Within PBEsol, with independent particles, scandium copper germanide (Sc₃Cu₄Ge₄) (space group Immm) (gap: HSE06, wavelength: 365, period: 100, width: 30, height: 150) is found to have a film's refractive index n at 365 nm of 2.60 and a film's extinction coefficient k at 365 nm of 2.78. iron palladium oxide (FePd₁₅O₁₆) (space group Fmmm) (gap: HSE06, wavelength: 365, period: 100, width: 30, height: 150) was studied in r2SCAN+U, with independent particles, where its film's refractive index n at 365 nm equals 2.22 and its film's extinction coefficient k at 365 nm equals 1.85. Within PBEsol, with independent particles, Y₂CH (space group R3̄m) (gap: HSE06, wavelength: 365, period: 100, width: 30, height: 150) is found to have a film's refractive index n at 365 nm of 2.46 and a film's extinction coefficient k at 365 nm of 1.88.